Computed values

## Tl4Mg3MnF12 [Im-3m]
r2SCAN+U results
magnetization M: 0.25 Bohr magnetons per atom

## C15H10Te2 [P-1]
HSE06+D3 results
computed E_gap: 1.24 eV

## BaAg2Pb2 [I4/mmm]
r²SCAN results
lowest zone-center optical phonon frequency (negative if imaginary): -25.23 cm-1

## NiPdGe2 [Pmc21]
r²SCAN results
rigidity modulus: 60.7 GPa
elastic modulus (E): 159 GPa
negative ratio of transverse to axial strain: 0.31
crystallographic density Dx: 8.76 g/cm³
hydrostatic bulk modulus: 142 GPa
AU: 1.3

## (110)-oriented AuBe12 surface [I4/mmm], terminated by a half-occupied layer of Be over 2 Be and 2 Be
r²SCAN results
workfunction: 4.50 eV

## Zr2TiSn2Se10 [P3m1], [1-100] axis strained uniaxially by -0.8%
r2SCAN+D3(BJ) results
volume: 25.0 Å³ per atom

## Cs2SnPbSe6 [P1], -1% biaxial strain in the (001) plane
HSE results
remark: doubtful: it relaxed to a cell whose proportions differ from the given one's by over 8%
electron effective mass m*: 0.76 m_0

## Mg2OS [Pmmn]
ωB97X results
computed direct gap Eg,dir: 9.446 eV

## Sr2P2S6 [P21/c], Cl_{S} defect, 4e site (0.36, 0.5, 0.26)
DD-RSH-CAM results
transition level ε(+1/-1) measured from the VBM: 2.60 eV
transition level ε(+1/-1) measured down from the CBM: 2.50 eV

## Ca6MgCd3Ga2 [I4mm]
GGA-PBEsol results
bulk modulus K: 36 GPa

## LiSb3O4Cl2 [Amm2], +3% biaxial strain in (100), no Poisson relaxation
r²SCAN results
lowest zone-center optical phonon frequency (negative if imaginary): 51.50 cm-1

## C21H14O2S [P21]
r2SCAN+rVV10 results
a-axis hole effective mass: 4.5 m_0
hole effective mass along the b axis: 14 m_0

## YScMg [Cmcm]
r²SCAN results
remark: metallic, and in good metals electrons carry most of the heat
Pugh's ratio B/G: 2.20
longitudinal acoustic velocity: 4.80 km/s
S-wave velocity VS: 2.56 km/s
vm: 2.86 km/s
Debye temperature: 284 K
minimum lattice thermal conductivity κ_min: 0.62 W/(m K)

## Mg3Te2Se [Cmc21]
r2SCAN+rVV10 results
formation energy per atom: -1.16 eV atom⁻¹

## CsRh(HF2)F4 [P-1]
r²SCAN results
electron occupation of the 5p subshell per cesium atom: 6.0
occupied Cs 5p band centre relative to the VBM: -5.60 eV
electron occupation of the 4d subshell per rhodium atom: 6.7
occupied Rh 4d band centre relative to the VBM: -3.21 eV
electron occupation of the 1s subshell per hydrogen atom: 0.3
occupied H 1s band centre relative to the VBM: -8.56 eV

## ordered Sn0.1Ge0.3Si0.6 [I-4m2]
MS1 results
computed direct gap Eg,dir: 0.761 eV

## K3TaTe2S2 [Fmm2]
r2SCAN+rVV10 results
energy above the convex hull: 31 meV/atom
cohesion energy: 3.99 eV atom⁻¹
crystallographic density Dx: 3.78 g/cm³
formation enthalpy with spin-orbit coupling: -1.200 eV atom⁻¹

## AgHg2GaTe4 [I-42m]
GGA-PBEsol results
lowest zone-center optical phonon frequency (negative if imaginary): 24.83 cm-1
lattice thermal conductivity perpendicular to the c axis at 300 K: 1.362 W/(m K)
isotropic average of the lattice thermal conductivity tensor at 300 K in the absence of isotopic disorder: 1.274 W/(m K)

## CaPbS2 [Fd-3m]
r2SCAN+rVV10 results
rigidity modulus: 36 GPa
elastic modulus (E): 91 GPa

## KAgPuCl5 [C2/c]
HSE results
computed E_gap: 3.50 eV

## glassy AlHfLaZrOxNy (Al:Hf:La:Zr = 44:28:22:6, O:N = 57:43)
r2SCAN+rVV10 results
remark: a learned potential made the glass
dens.: 6.078 g/cm³
elastic modulus (E): 129.138 GPa
mean cation coordination number: 5.165
average bond length d_avg: 2.143 Å
E_form: -2.608 eV atom⁻¹

## La3AlGe [Fmmm]
r²SCAN results
reflectance at 450 nm: 56 %
reflectance at 550 nm: 59 %
reflectance at 633 nm: 56 %
reflectance at 650 nm: 56 %

## Zr3Ni2PdZn3 [P-62m]
r²SCAN results
C_abs/V of a small sphere in water (400–700 nm): 13 μm²/μm³
C_abs/V of a small sphere in water (700–1350 nm): 6.4 μm²/μm³

## ScZrP2 [P4/mmm], As_{P} defect (next to 2 Sc and 4 Zr), 1 out of 16
PET-OMAD-S (machine-learned potential) results
substitution energy: 0.48 eV

## La2MgZn2 [Cmmm]
r²SCAN results
first-neighbor distance r(Zn–Zn): 2.70 Å
first-neighbor distance r(Mg–Zn): 3.13 Å
first-neighbor distance r(La–Zn): 3.18 Å

## NbGa [Cmcm]
HSE results
remark: without LO-TO splitting
highest-frequency Γ mode without LO–TO splitting: 304 cm-1

## (01-12)-oriented MgHfO3 surface [R-3], terminated by 2 O over MgHf, from the bulk band edges
r²SCAN results
valence band maximum below the vacuum level: 6.44 eV

## CsScMo2O8 [P-3m1], interstitial O
r2SCAN with HSE06 band edges results
transition level ε(+2/+1) measured from the VBM: 0.50 eV
transition level ε(+2/+1) measured down from the CBM: 4.71 eV
transition level ε(+1/0) measured from the VBM: 1.55 eV
donor ionization energy (+1/0): 3.65 eV
acceptor ionization energy (0/-1): 3.34 eV
transition level ε(0/-1) measured down from the CBM: 1.87 eV

## Ga2AlAsSb2 [I-4m2]
OFR2 results
N(E) within ~0.2 eV of EF: 0.362 states/eV per atom

## KPb2BiSe4 [C2/m]
r2SCAN+rVV10 results
volume: 29.7 Å³ per atom

## YNi2GeP [I4mm], Y_{Ni}^{0} defect, 25 atoms per supercell, pure elements as reference
r²SCAN results
energy of formation: 2.66 eV

## ordered Pb2CdSe2.5Te0.5 [P-3m1]
TASK results
computed direct gap Eg,dir: 1.492 eV